r²SCAN+rVV10 gives BaZrO$_3$ (100) grown on Sr$_2$In$_2$O$_5$ (100) a d$_{min}$ (film–substrate) of 1.94 Å.
r²SCANh predicts that Zn15SnTa8N24 (P1) has a calculated VBM–CBM gap of 1.6 eV.
DFT (r2SCAN) gives La$_2$SnS$_5$ (Pbam) (temperature: 600 K) a cubic anharmonic force as a percentage of the harmonic force at classical thermal displacements of 24, a percent 4-phonon contribution to τ⁻¹ of heat-carrying phonons of 16 and a percentage of κ$_{lat}$ carried by phonon coherences of 22.
PET-MAD-S 1.6 (machine-learned potential) predicts that wurtzite InAs (P6$_3$mc) (uniaxial [11-20] strain of +2%, laterally clamped) has a lowest ω$_{opt}$(Γ) (< 0 if imaginary) of 46.35 cm⁻¹.
r²SCAN with HSE06 band edges gives an interstitial Cu atom (Cu$_{\mathrm{i}}$) in BeCN$_2$ (I-42d) (defect formation energy minimized over growth conditions) a formation energy (charge +1, Fermi level at VBM) of -0.03 eV and a formation energy (charge 0, Fermi level at VBM) of 4.31 eV.
DFT (r2SCAN) predicts that Mg$_3$SeS$_2$ (Immm) has an average on-site IFC (Mg) of 72 N/m, an average on-site IFC (Se) of 109 N/m and an average on-site IFC (S) of 99 N/m.
r²SCAN+rVV10 predicts that glassy hafnium aluminum lanthanum yttrium oxynitride (Hf$_{0.33}$Al$_{0.24}$La$_{0.23}$Y$_{0.2}$O$_{0.921}$N$_{0.496}$) (remark: a learned potential made the glass) has a mass per unit volume of 6.588 g/cm^3, a Young's modulus of elasticity of 108.824 GPa, an average number of nearest neighbors per cation of 5.538, an average bond distance of 2.211 Å and a per-atom formation energy of -2.878 eV/atom.
DFT (r2SCAN) predicts that LaY$_2$Cu (P4/mmm) has an energy above hull (E$_{hull}$) of 55 meV/atom, an energy of cohesion of 4.08 eV/atom and a crystal density of 5.60 g/cm^3.